Compound & Space group & Method & ΔH$_f$ [eV/atom] \\
\hline
FeSn(PO4)2 & P21/m & r2SCAN+U & -2.21 \\
Al$_5$As$_3$S$_3$ & Cm, #8 & r2SCAN+rVV10 & -0.85 \\